DFT results

According to r2SCAN, Ti8ON4 in #115 has a V_zz(O) of 0.86 ×10²¹ V/m², an EFG asymmetry (O) of 0.00, an O NQCC (absolute value) of 0.532 MHz and a maximum oxygen nuclear quadrupole resonance (NQR) frequency of 0.160 MHz.

According to r2SCAN, BaPt2Ge2 in #12 has a V_zz(Ba) of -13.4 ×10²¹ V/m², an EFG asymmetry (Ba) of 0.69, a Ba NQCC (absolute value) of 76.7 MHz, a maximum barium nuclear quadrupole resonance (NQR) frequency of 41.2 MHz, a V_zz(Ge) of 9.04 ×10²¹ V/m² and an EFG asymmetry (Ge) of 0.09.

At the r2SCAN level, Y2O2(CN2) (yttrium oxycyanamide) in #164 shows a V_zz(Y) of 5.82 ×10²¹ V/m², an EFG asymmetry (Y) of 0.00, a V_zz(C) of -4.22 ×10²¹ V/m², an EFG asymmetry (C) of 0.00, a V_zz(O) of -0.72 ×10²¹ V/m² and an EFG asymmetry (O) of 0.00.

At the r2SCAN level, Fe2Rh9Zn in #123 shows a V_zz(Fe) of -0.14 ×10²¹ V/m², an EFG asymmetry (Fe) of 0.00, a V_zz(Zn) of 0.46 ×10²¹ V/m², an EFG asymmetry (Zn) of 0.00, a Zn NQCC (absolute value) of 1.35 MHz and a maximum zinc nuclear quadrupole resonance (NQR) frequency of 0.404 MHz.

According to r2SCAN, Ba3YIrO6 in #167 has a V_zz(O) of 8.53 ×10²¹ V/m², an EFG asymmetry (O) of 0.07, an O NQCC (absolute value) of 5.28 MHz and a maximum oxygen nuclear quadrupole resonance (NQR) frequency of 1.58 MHz.

According to r2SCAN, Zr6RhIn in R-3 has a V_zz(In) of 0.37 ×10²¹ V/m², an EFG asymmetry (In) of 0.00, an In NQCC (absolute value) of 6.91 MHz and a maximum indium nuclear quadrupole resonance (NQR) frequency of 1.15 MHz.

At the r2SCAN level, Sr2Pt4In3Ge in #115 shows a V_zz(Sr) of -0.62 ×10²¹ V/m², an EFG asymmetry (Sr) of 0.42, a Sr NQCC (absolute value) of 4.60 MHz, a maximum strontium nuclear quadrupole resonance (NQR) frequency of 0.755 MHz, a V_zz(Ge) of -2.02 ×10²¹ V/m² and an EFG asymmetry (Ge) of 0.00.

At the r2SCAN level, Sc4Hf2C3S3 in #15 shows a V_zz(Hf) of 5.00 ×10²¹ V/m², an EFG asymmetry (Hf) of 0.08, a Hf NQCC (absolute value) of 408 MHz and a maximum hafnium nuclear quadrupole resonance (NQR) frequency of 87.3 MHz.

According to r2SCAN, MgHf6Rh5 in #71 has a V_zz(Mg) of -0.68 ×10²¹ V/m², an EFG asymmetry (Mg) of 0.63, a Mg NQCC (absolute value) of 3.29 MHz and a maximum magnesium nuclear quadrupole resonance (NQR) frequency of 0.924 MHz.

According to r2SCAN, chalcopyrite magnesium germanium arsenide has a V_zz(Mg) of 0.90 ×10²¹ V/m², an EFG asymmetry (Mg) of 0.00, a Mg NQCC (absolute value) of 4.31 MHz, a maximum magnesium nuclear quadrupole resonance (NQR) frequency of 1.29 MHz, a V_zz(Ge) of 0.62 ×10²¹ V/m² and an EFG asymmetry (Ge) of 0.00.

According to r2SCAN, Nb2V3Si in #166 has a V_zz(Nb) of -2.52 ×10²¹ V/m², an EFG asymmetry (Nb) of 0.00, a Nb NQCC (absolute value) of 19.5 MHz, a maximum niobium nuclear quadrupole resonance (NQR) frequency of 3.25 MHz, a V_zz(V) of 1.64 ×10²¹ V/m² and an EFG asymmetry (V) of 0.77.

At the r²SCAN+rVV10 level, KSbSeS in #2 shows a V_zz(K) of 1.33 ×10²¹ V/m², an EFG asymmetry (K) of 0.31, a K NQCC (absolute value) of 1.94 MHz, a maximum potassium nuclear quadrupole resonance (NQR) frequency of 0.987 MHz, a V_zz(Sb) of -23.1 ×10²¹ V/m² and an EFG asymmetry (Sb) of 0.75.

According to r2SCAN, EuYbSn in P63/mmc has a V_zz(Eu) of 0.47 ×10²¹ V/m², an EFG asymmetry (Eu) of 0.00, a Eu NQCC (absolute value) of 10.2 MHz, a maximum europium nuclear quadrupole resonance (NQR) frequency of 3.06 MHz, a V_zz(Sn) of 5.24 ×10²¹ V/m² and an EFG asymmetry (Sn) of 0.00.

According to r2SCAN, Li2Ti2NiPdGa2 in #115 has a V_zz(Ti) of -0.172 ×10²¹ V/m², an EFG asymmetry (Ti) of 0.47, a Ti NQCC (absolute value) of 1.03 MHz, a maximum titanium nuclear quadrupole resonance (NQR) frequency of 0.215 MHz, a V_zz(Ni) of -0.141 ×10²¹ V/m² and an EFG asymmetry (Ni) of 0.00.

According to r2SCAN, Sc4CoRh2Ga in #166 has a V_zz(Co) of 0.61 ×10²¹ V/m², an EFG asymmetry (Co) of 0.00, a Co NQCC (absolute value) of 6.24 MHz, a maximum cobalt nuclear quadrupole resonance (NQR) frequency of 1.34 MHz, a V_zz(Rh) of -0.84 ×10²¹ V/m² and an EFG asymmetry (Rh) of 0.00.

According to r2SCAN, CaNi3As2 in #12 has a V_zz(Ca) of -0.90 ×10²¹ V/m², an EFG asymmetry (Ca) of 0.35, a Ca NQCC (absolute value) of 0.893 MHz and a maximum calcium nuclear quadrupole resonance (NQR) frequency of 0.189 MHz.